Calculations on SrZr$_3$N$_4$ (space group P6$_3$/mmc) with r2SCAN yield an interband contribution to ε$_2$ at 0.5 eV of 8.8, an interband contribution to ε$_2$ at 0.75 eV of 5.3, an interband contribution to ε$_2$ at 1 eV of 28, an interband contribution to ε$_2$ at 1.25 eV of 18, an interband contribution to ε$_2$ at 1.5 eV of 12 and an interband contribution to ε$_2$ at 2 eV of 1.4. Calculations on SrNiCuIn (space group R3m) with r2SCAN yield an interband contribution to ε$_2$ at 0.5 eV of 25, an interband contribution to ε$_2$ at 0.75 eV of 12, an interband contribution to ε$_2$ at 1 eV of 13, an interband contribution to ε$_2$ at 1.25 eV of 10, an interband contribution to ε$_2$ at 1.5 eV of 8.4 and an interband contribution to ε$_2$ at 2 eV of 8.6.